First-principles data

We ran r2SCAN with the gap of HSE06, with independent particles on Mg2Si (magnesium silicide) (space group No. 225) and found that its 193 nm k value of the film is 2.19 and its film n at 193 nm is 0.50. When ordered MgHfTe2I0.5Br1.5 (space group No. 156) is calculated with r2SCAN+rVV10, with independent particles, the 193 nm k value of the film is 1.23 and the film n at 193 nm is 2.29.